First-principles data

| Formula | Symmetry | Functional | Result | expt. |
|---|---|---|---|---|
| HHoO2 | R3m | r2SCAN meta-GGA | calculated density 6.54 g/cc; decomposition energy (negative if stable) 90 meV per atom | - |
| AuGePr | P63mc | DFT (PBE) | calculated density 9.72 g/cc; decomposition energy (negative if stable) -104 meV per atom; density of states at the Fermi level 0.27 per eV per atom | - |
| CoI2 | P-4m2 | r²SCAN+rVV10 | calculated density 5.00 g/cc; cohesive energy Ec 2.88 eV/atom | CoI2 (P-3m1): cohesive energy = 2.52 eV per atom (heats of formation); CoI2 (hexagonal, P-3m1): density = 5.6 g/cm³ (298 K) |
| Ca3VN3 | Cmcm | DFT (PBE) | calculated density 3.15 g/cc; decomposition energy (negative if stable) -28 meV per atom; cohesive energy Ec 4.91 eV/atom | - |
| AgInP2Se6 | R3 | vdW-DF-cx | calculated density 5.28 g/cc | - |
| Li5OBr3 | Immm | r2SCAN meta-GGA | calculated density 3.24 g/cc; cohesive energy Ec 3.43 eV/atom | - |
| EuNiSb | P63/mmc | r2SCAN meta-GGA | calculated density 7.78 g/cc; decomposition energy (negative if stable) 38 meV per atom; cohesive energy Ec 3.90 eV/atom; density of states at the Fermi level 1.24 per eV per atom | - |
| Al3Ni4Si | Im-3m | r2SCAN meta-GGA | calculated density 6.24 g/cc; decomposition energy (negative if stable) 14 meV per atom; cohesive energy Ec 4.87 eV/atom; density of states at the Fermi level 0.32 per eV per atom | - |